DFT results

Formula  Symmetry  System  Functional  Result
Rb4YAc3Se8  R-3m  -  r²SCAN+rVV10  mean Bader basin volume V$_{Bader}$ of Rb 29.4 Å³; mean Bader basin volume V$_{Bader}$ of Y 16.2 Å³; mean Bader basin volume V$_{Bader}$ of Ac 26.0 Å³; mean Bader basin volume V$_{Bader}$ of Se 42.5 Å³
SrY$_{2}$O$_{2}$  I4/mmm, no. 139  wavelength: 1550, thickness: 10  GGA-PBEsol  CIELAB a* 18; CIE b* 40; chroma C* 44; planar-surface α$_{s}$ 58 %; visible light transmission (VLT) at 10 nm film thickness 80 %; photon-energy span of the hyperbolic band 0.10 eV
MgCd4Te5  I-4m2  -3% biaxial strain in the (001) plane  TASK  calculated direct gap E$_{g}$,dir 2.238 eV
BaSn$_{2}$O$_{3}$  C2/m, no. 12  -  r²SCAN+rVV10  mean atomic volume 19.6 Å^3/atom
HgVO3  P-1  at 300 K  r²SCAN+rVV10  frequency ω at which the normalized cumulative κ$_{L}$ of 100 nm grains reaches 50% 110 cm-1; frequency ω at which the normalized cumulative κ$_{L}$ of 100 nm grains reaches 90% 536 cm-1
Cu2Al2Te3S  C2  Mg on Cu's site  r²SCAN+rVV10 with HSE06 band edges  ε(1+/1-) − E$_{v}$ 1.89 eV; E$_{c}$ − ε(1+/1-) 0.17 eV
Mg2InVO6  R3  -  r²SCAN  largest linear electro-optic coefficient 13.4 pm/V; (n³r)_max 145 pm/V; maximum electro-optic figure of merit n³r/ε (ε along the field) 7.18 pm/V
RbAsF$_{6}$  R$\bar{3}$, no. 148  electron transport  r²SCAN + SOC  absolute Seebeck coefficient S(T = 900 K) at doping level N = 1e+18 cm⁻³ -622 uV/K; absolute Seebeck coefficient S(T = 900 K) at doping level N = 1e+19 cm⁻³ -424 uV/K; absolute Seebeck coefficient S(T = 900 K) at doping level N = 1e+20 cm⁻³ -232 uV/K; absolute Seebeck coefficient S(T = 900 K) at doping level N = 1e+21 cm⁻³ -77 uV/K